First-principles data

Task: estimate the DFT-r2SCAN result for Ba2ZnSn (space group Fm-3m).
Answer: minimum Ba–Sn interatomic distance 3.63 Å and minimum Ba–Zn interatomic distance 3.63 Å

Task: estimate the DFT-r2SCAN result for orthorhombic SiZr₅ (space group Cmmm).
Answer: minimum Zr–Si interatomic distance 2.99 Å and shortest Zr–Zr bond length 3.00 Å

Q: What does DFT-r2SCAN give for monoclinic Ag₆Al₃Zn (space group P2₁/m)?
A: The minimum Ag–Al interatomic distance is 2.72 Å and the minimum Ag–Zn interatomic distance is 2.77 Å.

Q: What does r2SCAN+U+rVV10 give for monoclinic Cl₆CsCuTl (space group C2)?
A: The minimum Cu–Cl interatomic distance is 2.29 Å, the minimum Tl–Cl interatomic distance is 2.51 Å and the minimum Cs–Cl interatomic distance is 3.38 Å.

Q: What does DFT-r2SCAN give for tetragonal AuCuPd (space group I4mm)?
A: The minimum Pd–Cu interatomic distance is 2.58 Å and the minimum Cu–Au interatomic distance is 2.65 Å.

Q: What does DFT-r2SCAN give for tetragonal Ag₂LaZn₂ (space group I4/mmm)?
A: The minimum Ag–Zn interatomic distance is 2.60 Å and the minimum La–Ag interatomic distance is 3.40 Å.

Task: estimate the DFT-r2SCAN result for cubic Cr₂InS₄ (space group Fd3̄m).
Answer: minimum Cr–S interatomic distance 2.46 Å and minimum In–S interatomic distance 2.50 Å

Task: estimate the DFT-r2SCAN result for monoclinic Ba₂CuMoO₆ (space group C2/m).
Answer: minimum Mo–O interatomic distance 1.91 Å, minimum Cu–O interatomic distance 1.95 Å and minimum Ba–O interatomic distance 2.70 Å

Task: estimate the r2SCAN+rVV10 result for cubic AuBaCaSb (space group F4̄3m).
Answer: minimum Ba–Au interatomic distance 3.40 Å, minimum Ba–Sb interatomic distance 3.40 Å and minimum Ca–Au interatomic distance 3.40 Å

Task: estimate the r2SCAN+rVV10 result for cubic AgSbSr₂ (space group Fm3̄m).
Answer: minimum Sr–Ag interatomic distance 3.41 Å and minimum Sr–Sb interatomic distance 3.41 Å